DFT results

| compound | symmetry | theory | remark | result |
|---|---|---|---|---|
| monoclinic Cs₂Sr₂SbAsO₆ | #4 | r²SCAN | - | total magnetic moment per formula unit 0.00 μB |
| orthorhombic Zr₃CoZn | #26 | r²SCAN | - | total spin moment per formula unit 0.00 μB |
| monoclinic TlZnMoO₄(OH) | #14 | r²SCAN+rVV10 | - | total magnetic moment 0.00 μB per formula unit |
| trigonal Ga₃₆PN₃₅ | #156 | r²SCANh | - | net magnetic moment 0.00 μB/formula unit |
| tetragonal CuZrF₆ | #87 | HLE17 | other calculations of this phase find no net moment | total magnetic moment 1.00 μB per formula unit |
| Cu3Au-type MnPt₃ | - | PW91 | - | magnetic moment 4.27 μB per formula unit |
| IrMoO6 | P21/c | r²SCAN | - | magnetic moment 0.00 μB/formula unit |
| cubic CaYCdIn | #216 | r²SCAN | - | net magnetic moment 0.00 μB per formula unit |
| monoclinic Fe₂Co₃Ge | #12 | PBEsol | another spin order may be lower | net magnetic moment 9.12 μB/formula unit |
| orthorhombic Mg₄CdZnN₄ | #24 | r²SCAN | - | total spin moment 0.00 μB/formula unit |
| tetragonal MnAuAg | #107 | LDA | - | magnetic moment per formula unit 4.02 μB |
| tetragonal Cs₈KAu₄ | #87 | r²SCAN | the magnetic order is undecided | total magnetic moment 1.53 μB per formula unit |
| trigonal NaRh₃Ga₂ | #164 | r²SCAN | - | magnetic moment 0.00 μB per formula unit |
| monoclinic LiAlF₄ | #14 | r²SCAN+rVV10 | - | net magnetic moment 0.00 μB/formula unit |
| monoclinic CsY₃Cu₂Te₆ | #12 | HSE06 | - | total spin moment 0.00 μB/formula unit |
| rhombohedral AgCd | #146 | r²SCAN | - | net magnetic moment 0.00 μB per formula unit |